Ruddlesden-Popper strontium orthostannate [I4/mmm], O_i center, at the allowed chemical potentials that minimize its formation energy by r2SCAN with HSE06 band edges -> formation energy with Fermi level at valence band top (charge +1) 0.78 eV, formation energy with Fermi level at valence band top (charge 0) 1.65 eV, formation energy with Fermi level at valence band top (charge -1) 4.39 eV, formation energy with Fermi level at valence band top (charge -2) 6.71 eV
Hf2ON2 [P1], C_O center, 1a site at x = 0.22, y = 0.74, z = 0.21, growth conditions giving the lowest defect formation energy by r2SCAN with HSE06 band edges (remark: further charges may be stable) -> formation energy with Fermi level at valence band top (charge +4) -2.30 eV, formation energy with Fermi level at valence band top (charge +3) -0.42 eV, formation energy with Fermi level at valence band top (charge +2) 1.04 eV, formation energy with Fermi level at valence band top (charge +1) 2.43 eV, formation energy with Fermi level at valence band top (charge 0) 4.05 eV, formation energy with Fermi level at valence band top (charge -1) 5.15 eV
barium zinc oxide Ba2ZnO3 [C2/c], Zn_i center, at the allowed chemical potentials that minimize its formation energy by r2SCAN with HSE06 band edges (remark: further charges may be stable) -> formation energy with Fermi level at valence band top (charge 0) 3.93 eV
yttrium carbodiimide [R-3c], H_i center, at the allowed chemical potentials that minimize its formation energy by r2SCAN with HSE06 band edges -> formation energy with Fermi level at valence band top (charge +1) -1.05 eV, formation energy with Fermi level at valence band top (charge 0) 2.46 eV, formation energy with Fermi level at valence band top (charge -1) 4.88 eV
ordered Cd0.25Zn0.75Se [P-4m2], Li_Zn center, 2f position, fractional coordinates 0.5, 0.5, 0.26, optimal growth conditions for forming this defect by r2SCAN+rVV10 with HSE06 band edges -> formation energy with Fermi level at valence band top (charge +1) 1.40 eV, formation energy with Fermi level at valence band top (charge 0) 1.01 eV, formation energy with Fermi level at valence band top (charge -1) 1.11 eV
TbSF [P4/nmm], S_i center, at the allowed chemical potentials that minimize its formation energy by r2SCAN with HSE06 band edges -> formation energy with Fermi level at valence band top (charge +2) 2.58 eV, formation energy with Fermi level at valence band top (charge +1) 3.04 eV, formation energy with Fermi level at valence band top (charge 0) 3.77 eV
w-boron nitride [P6_3mc], Cu_i center, at the allowed chemical potentials that minimize its formation energy by r2SCAN with HSE06 band edges -> formation energy with Fermi level at valence band top (charge +2) 10.66 eV, formation energy with Fermi level at valence band top (charge +1) 10.47 eV, formation energy with Fermi level at valence band top (charge 0) 15.29 eV, formation energy with Fermi level at valence band top (charge -2) 26.58 eV, formation energy with Fermi level at valence band top (charge -3) 32.56 eV
ordered MgSn0.5Si0.5P2 [I-4], Pr_Mg center, Wyckoff 2c, x = 0, y = 0.5, z = 0.25, in the chemical potential limit that most favors the defect by r2SCAN with HSE06 band edges -> formation energy with Fermi level at valence band top (charge +1) 0.49 eV, formation energy with Fermi level at valence band top (charge 0) 2.59 eV, formation energy with Fermi level at valence band top (charge -1) 4.69 eV
strontium lanthanum indium oxide SrLaInO4 [Pca2_1], H_i center, at the allowed chemical potentials that minimize its formation energy by r2SCAN with HSE06 band edges -> formation energy with Fermi level at valence band top (charge +1) -1.46 eV, formation energy with Fermi level at valence band top (charge -1) 4.72 eV
barium disulfide [C2/c], O_S center, at the allowed chemical potentials that minimize its formation energy by r2SCAN+rVV10 with HSE06 band edges (remark: further charges may be stable) -> formation energy with Fermi level at valence band top (charge +1) 1.32 eV, formation energy with Fermi level at valence band top (charge 0) 1.93 eV
lanthanum niobium oxide LaNb7O12 [P2_1/c], C_O center, Wyckoff 2c, x = 0, y = 0, z = 0.5, in the chemical potential limit that most favors the defect by r2SCAN with HSE06 band edges (remark: further charges may be stable) -> formation energy with Fermi level at valence band top (charge 0) 2.04 eV
Ba2MgB6O12 [R-3], B vacancy, in the growth that favours it most by r2SCAN with HSE06 band edges -> formation energy with Fermi level at valence band top (charge +1) 1.75 eV, formation energy with Fermi level at valence band top (charge 0) 4.09 eV, formation energy with Fermi level at valence band top (charge -1) 6.71 eV, formation energy with Fermi level at valence band top (charge -2) 10.11 eV, formation energy with Fermi level at valence band top (charge -3) 15.05 eV
barium strontium arsenide Ba2Sr3As4 [P2_1/c], Se_As center, Wyckoff position 4e (0.4, 0.53, 0.68), at the chemical potential limit most favorable to the defect by r2SCAN+rVV10 with HSE06 band edges (remark: further charges may be stable) -> formation energy with Fermi level at valence band top (charge +1) -0.45 eV
Ca4GeP4 [P4_2/nmc], V_Ca center, at the allowed chemical potentials that minimize its formation energy by r2SCAN with HSE06 band edges (remark: further charges may be stable) -> formation energy with Fermi level at valence band top (charge +2) 1.68 eV, formation energy with Fermi level at valence band top (charge 0) 2.87 eV, formation energy with Fermi level at valence band top (charge -2) 3.78 eV
InGa3N4 [P3m1], interstitial N, in equilibrium with the phases into which the crystal would decompose by r2SCAN with HSE06 band edges -> formation energy with Fermi level at valence band top (charge +1) 2.66 eV, formation energy with Fermi level at valence band top (charge 0) 4.08 eV, formation energy with Fermi level at valence band top (charge -1) 6.00 eV
barium scandium oxide Ba3Sc4O9 [R-3m], Sc_i center, at the allowed chemical potentials that minimize its formation energy by r2SCAN with HSE06 band edges (remark: further charges may be stable) -> formation energy with Fermi level at valence band top (charge +3) -6.42 eV, formation energy with Fermi level at valence band top (charge 0) 6.35 eV, formation energy with Fermi level at valence band top (charge -1) 10.78 eV
lanthanum copper tin selenide La3CuSnSe7 [P6_3], Cu_La center, at the allowed chemical potentials that minimize its formation energy by r2SCAN+rVV10 with HSE06 band edges -> formation energy with Fermi level at valence band top (charge -1) 2.69 eV, formation energy with Fermi level at valence band top (charge -2) 3.47 eV
barium silver tin selenide BaAg2SnSe4 [I222], V_Se center, at the allowed chemical potentials that minimize its formation energy by r2SCAN+rVV10 with HSE06 band edges (remark: further charges may be stable) -> formation energy with Fermi level at valence band top (charge 0) 1.07 eV
Sr2TiO3F2 [P4/nmm], La_Sr center, Wyckoff 2c, x = 0.25, y = 0.25, z = 0.4, in the chemical potential limit that most favors the defect by r2SCAN with HSE06 band edges (remark: further charges may be stable) -> formation energy with Fermi level at valence band top (charge +1) -2.61 eV
antimony trisulfide [C2/m], N_S center, 4i site, fractional coordinates 0.29, 0, 0.37, growth regime where this defect forms most readily by r2SCAN+rVV10 with HSE06 band edges (remark: further charges may be stable) -> formation energy with Fermi level at valence band top (charge +1) 2.88 eV, formation energy with Fermi level at valence band top (charge -1) 3.07 eV
BeCN2 [I-42d], V_N center, chemical potentials set by the host's decomposition products by r2SCAN with HSE06 band edges (remark: further charges may be stable) -> formation energy with Fermi level at valence band top (charge +1) -0.23 eV, formation energy with Fermi level at valence band top (charge 0) 3.83 eV
yttrium scandium oxide YSc3O6 [Ia-3], Sc_Y center, at the allowed chemical potentials that minimize its formation energy by r2SCAN with HSE06 band edges (remark: Its formation energy is below zero at every Fermi level, so either the crystal takes up this defect in bulk, or a competing phase that would limit it isn't listed) -> formation energy with Fermi level at valence band top (charge 0) -0.22 eV
MgSiAsP [Cc], Al on Mg's site, in the growth that favours it most by r2SCAN with HSE06 band edges -> formation energy with Fermi level at valence band top (charge +1) -0.60 eV, formation energy with Fermi level at valence band top (charge 0) 1.22 eV
hexagonal gallium nitride, Cu_Ga center, at the allowed chemical potentials that minimize its formation energy by r2SCAN with HSE06 band edges -> formation energy with Fermi level at valence band top (charge 0) 4.06 eV, formation energy with Fermi level at valence band top (charge -1) 5.58 eV, formation energy with Fermi level at valence band top (charge -2) 8.36 eV